| formula | symmetry | functional | result |
|---|---|---|---|
| ZnCo$_3$Fe$_7$GeO$_{16}$ | Cm, #8 | r²SCAN+U | conventional cell volume (Z = 2) 595.3 Å³ |
| indium gallium arsenide InGa$_5$As$_6$ | P3m1, #156 | DFT-r2SCAN | conventional cell volume 284.1 Å³; number of atoms in the cell 12 |
| BaZnPb | P63/mmc | DFT-PBE | conventional cell volume (6 atoms) 203.1 Å³ |
| zirconium niobium telluride ZrNbTe$_4$ | C2/m, #12 | r²SCAN+rVV10 | conventional cell volume (Z = 2) 345.1 Å³ |